Simulation summary

At the revPBE level, HfZrGe2O8 (I-4) shows a cell volume of 262.1 Å³, a number of formula units Z of 2 and a volume per atom of 10.92 Å³.